DFT results

## LaNi3P2 [C2/m]
r²SCAN results
energy above the convex hull: 67 meV atom⁻¹
cohesive energy: 5.01 eV per atom
D(EF): 0.75 per eV per atom
unenhanced Sommerfeld coefficient γ: 10.56 mJ/(mol K²)
mass density: 7.04 g/cm3

## AlAgMgLa [F-43m, No. 216]
r²SCAN results
energy above the convex hull: 76 meV atom⁻¹
cohesive energy: 3.31 eV per atom
D(EF): 0.40 per eV per atom
unenhanced Sommerfeld coefficient γ: 3.80 mJ/(mol K²)
mass density: 5.30 g/cm3

## BiIn3 [Immm, No. 71]
r2SCAN+rVV10 results
energy above the convex hull: 71 meV atom⁻¹
cohesive energy: 2.57 eV per atom
D(EF): 0.51 per eV per atom
unenhanced Sommerfeld coefficient γ: 4.76 mJ/(mol K²)
mass density: 8.33 g/cm3
formation energy per atom including spin-orbit coupling: 0.047 eV per atom

## Cu9ZrSc2 [R-3m, No. 166]
r²SCAN results
energy above the convex hull: 50 meV atom⁻¹
cohesive energy: 4.23 eV per atom
D(EF): 0.79 per eV per atom
unenhanced Sommerfeld coefficient γ: 22.3 mJ/(mol K²)
mass density: 7.38 g/cm3

## Sr2Pd5Ge4 [Cmce]
r²SCAN results
energy above the convex hull: 4 meV atom⁻¹
cohesive energy: 4.31 eV per atom
D(EF): 0.40 per eV per atom
unenhanced Sommerfeld coefficient γ: 10.2 mJ/(mol K²)
mass density: 7.53 g/cm3

## CaRhGa4 [Pmma]
r²SCAN results
energy above the convex hull: 38 meV atom⁻¹
cohesive energy: 3.73 eV per atom
D(EF): 0.21 per eV per atom
unenhanced Sommerfeld coefficient γ: 3.00 mJ/(mol K²)
mass density: 6.47 g/cm3

## Nb3TaZr [Cmcm, No. 63]
r²SCAN results
energy above the convex hull: 72 meV atom⁻¹
cohesive energy: 6.52 eV per atom
D(EF): 1.55 per eV per atom
unenhanced Sommerfeld coefficient γ: 18.30 mJ/(mol K²)
mass density: 9.69 g/cm3
formation energy per atom including spin-orbit coupling: 0.067 eV per atom

## GaZn3La [I4mm, No. 107]
r²SCAN results
energy above the convex hull: 0.0 meV atom⁻¹
cohesive energy: 2.73 eV per atom
D(EF): 0.37 per eV per atom
unenhanced Sommerfeld coefficient γ: 4.30 mJ/(mol K²)
mass density: 6.93 g/cm3